First-principles data

When TiGe₂O₆ (No. 21) is calculated with rigid-ion Morse (force field), the unit-cell volume is 320.0 Å³ and the number of atoms in the cell is 18.

We ran PET-OMat-S (machine-learned potential) on PtPd₅Si₃ (No. 38) and found that its unit cell volume is 261.5 Å³, its number of formula units Z is 2 and its volume per atom is 14.53 Å³.

We ran r2SCAN+rVV10 on Lu₂IrIn (No. 123) and found that its unit-cell volume (Z = 1) is 86.04 Å³.

We ran HSE06 on BeCd₃Se₂Te₂ (No. 25) and found that its cell volume (Z = 1) is 228.9 Å³ and its volume per atom is 28.61 Å³.

When Mo₄Cr₉ (No. 166) is calculated with GGA-PBEsol, the unit cell volume (hexagonal axes, 39 atoms) is 492.9 Å³.

When CuNb₃O₈ (No. 14) is calculated with HSE06, the volume of the conventional unit cell is 564.0 Å³ and the number of atoms in the cell is 48.

When TiMoC (Pmn21) is calculated with BEEF-vdW, the unit cell volume is 75.60 Å³ and the number of formula units Z is 2.

We ran r2SCAN+D4 on alpha-cobalt(II) orthosilicate and found that its volume of the unit cell (Z = 4) is 290.1 Å³.

We ran LDA on chromium difluoride (No. 14) and found that its conventional cell volume is 72.60 Å³ and its number of atoms in the cell is 6.

We ran r2SCAN+U on Mg₁₅V₂O₁₈ (No. 12) and found that its volume of the conventional unit cell (70 atoms) is 668.5 Å³.

We ran PBE+U on Sr₃Ti₄Mn₂O₁₅ (No. 12) and found that its cell volume (Z = 2) is 595.2 Å³ and its volume per atom is 12.40 Å³.

We ran revPBE on beta-gallium(III) oxide (No. 12) and found that its cell volume (Z = 4) is 223.8 Å³.